First-principles data

β-silicon nitride-type Si3N4(10−10)–Tl(0001) interface by r2SCAN+rVV10 (remark: this method failed its lab check) => interface separation energy 1.26 J/m², work of adhesion (limited to the metal's work of cohesion) 0.94 J/m², Young–Dupré contact angle 0 degrees
monoclinic TeOF2 [P2_1] by r2SCAN+rVV10 and r2SCAN => elastic stiffness C46 -5.6 GPa
Sr3Ga2O6 [I4/mmm], interstitial Sr, in the growth that favours it most by r2SCAN with HSE06 band edges (remark: further charges may be stable) => formation energy at the VBM for charge state +2 -0.04 eV, formation energy at the VBM for charge state +1 2.71 eV, formation energy at the VBM for charge state 0 5.54 eV
monoclinic SrMg2Al2N4 [Cm] by r²SCAN => heat of formation -1.3 eV atom⁻¹